Simulation summary

cupric chloride (CuCl$_{2}$) [I4$_{1}$/a, No. 88] / r²SCAN+rVV10 / unit-cell volume (24 atoms): 501.4 Å³ / volume per atom: 20.89 Å³
(HClO)(Cl$_{2}$)·H$_{2}$O [Cm, No. 8] / rev-vdW-DF2 / unit-cell volume (16 atoms): 274.6 Å³
Ti$_{2}$ZrVGe$_{2}$ [P$\bar{4}$m2, No. 115] / PET-OMat-S (machine-learned potential) / unit-cell volume: 101.5 Å³ / number of formula units Z: 1
Sr$_{7}$NiPt$_{2}$O$_{12}$ [R32, No. 155] / PBE+U / unit-cell volume (hexagonal axes): 968.2 Å³ / number of atoms in the cell: 66 / volume per atom: 14.67 Å³
MgZnS$_{2}$ [Pmc2$_{1}$, No. 26] / HSE / unit-cell volume: 170.4 Å³ / number of formula units Z: 2 / volume per atom: 21.30 Å³
AlGe$_{3}$C$_{3}$N [Pm, No. 6] / GGA-PBEsol / unit-cell volume: 93.18 Å³ / number of atoms in the cell: 8
NdTlV$_{2}$O$_{8}$ [P4/nnc, No. 126] / PBE+U / unit-cell volume: 305.3 Å³ / number of atoms in the cell: 24
AgPt$_{2}$Zn [I$\bar{4}$m2, No. 119] / PET-OMat-S (machine-learned potential) / unit-cell volume: 126.0 Å³ / number of formula units Z: 2 / volume per atom: 15.75 Å³
ordered GaSb$_{0.25}$As$_{0.75}$ [Cm, No. 8] / GGA-PBEsol / unit-cell volume (16 atoms): 385.2 Å³
BaSn$_{2}$S$_{5}$ [Pccn, No. 56] / r²SCAN+rVV10 / unit-cell volume (32 atoms): 809.9 Å³
NbTi$_{3}$O$_{8}$ [P2/m, No. 10] / revPBE / unit-cell volume: 134.1 Å³ / number of atoms in the cell: 12 / volume per atom: 11.18 Å³
Sc4Ag3Zn3 [P4/mmm] / r²SCAN / unit-cell volume (Z = 1): 184.5 Å³
Sr$_{2}$Y$_{2}$O$_{2}$S$_{3}$ [C2/m, No. 12] / MACE-MPA-0 (machine-learned potential) / unit-cell volume: 406.3 Å³ / number of formula units Z: 2 / volume per atom: 22.57 Å³
LaRhZnGe$_{2}$ [I$\bar{4}$m2, No. 119] / GGA-PBEsol / unit-cell volume (10 atoms): 184.4 Å³ / volume per atom: 18.44 Å³
ordered In$_{0.75}$Al$_{0.25}$As [Pmm2, No. 25] / r²SCAN / unit-cell volume: 215.4 Å³ / number of atoms in the cell: 8 / volume per atom: 26.93 Å³
KHgSb [P6$_{3}$/mmc, No. 194] / GGA-PBEsol / unit-cell volume (6 atoms): 202.4 Å³